Calculated properties

Compound; Space group; Method; Remark; Result; experiment
CaCd2ZnTe4; R3m; HSE; -; frequency of the lowest Γ-point optical mode (negative values denote imaginary frequencies) 17.37 cm⁻¹; -
Sr6Sn2NF; Fm-3m; r2SCAN+rVV10; -; energy spacing of the two uppermost valence bands 0.00 eV; -
ZrTe4; P21/m; HSE; -; computed direct band gap 0.70 eV; -
CaLa2Bi3; Immm; r2SCAN+rVV10; -; average interband ε₂ between 800 and 2500 nm 14; -
silica(110) [I-42d] on top of cubic scandium nitride (100); -; r2SCAN+rVV10; -; smallest cross-interface atomic separation 1.77 Å; -
CdSnSTe; Pm; r²SCAN; doubtful: it includes the strain energy of another functional's geometry; ΔE vs. P21/m order 4.591 meV/atom; -
Mg2Pt5Au; Pbam; r²SCAN; -; "bare Drude plasma energy 4.64 eV; minimum unscreened plasma energy over polarizations 4.28 eV; first (lowest) plasmon energy 23.29 eV; −Re(ε)/Im(ε) at a wavelength of 633 nm 0.14; solar absorptance αs (opaque) 32 %; luminous transmittance T_lum for a 10 nm thin film 15 %"; -
Fe2OsCl8; P1; r2SCAN+U+rVV10; -; formation enthalpy -0.9 eV atom⁻¹; -
Rb5Nb2S4Cl9; Immm; r2SCAN+rVV10; -; a-axis hole effective mass 0.85 mₑ; -
NiAs-type ScTe; -; r2SCAN+rVV10; -; "shear modulus G 38.7 GPa; modulus of elasticity 98.1 GPa; Poisson's ratio σ 0.27; D_calc 5.66 g cm⁻³; bulk modulus B 68.6 GPa; Ranganathan–Ostoja-Starzewski anisotropy index 1.3"; density = 5.65 g/cm³ (hexagonal, 298 K)
NiPd3Cu4; P4/mmm; r²SCAN; -; "volume scaling exponent of the magnetic moment 2.86; bulk modulus B 174 GPa"; -
NaRa4CuO4(CO3)2; I-42m; HSE; -; computed bandgap energy 2.7 eV; -
Ba2YMoO6; C2/m; r2SCAN+U and HSE06; -; "centre of the most intense infrared absorption band 555 cm⁻¹; integrated IR intensity (strongest peak) 2173 km/mol; total integrated IR intensity 12921 km/mol; largest ωLO among the polar modes 754 cm⁻¹"; -
Ba3SrRu2O9; P-3m1; r²SCAN; -; "modulus of the ruthenium nuclear quadrupole coupling e²Qq/h 10.2 MHz; highest zero-field quadrupole resonance frequency of the Ru nuclei 3.07 MHz"; -
Pd4CuZn5; P4/mmm; r²SCAN; -; formation enthalpy -0.5 eV atom⁻¹; -
Heusler NbRu2Ga; -; PBEsol+DMFT; -; "long-time d-shell moment in the paramagnet (maximum over sites) 0.042 μB; max. d-shell μ_inst 1.469 μB; m*/m_band 1.053"; -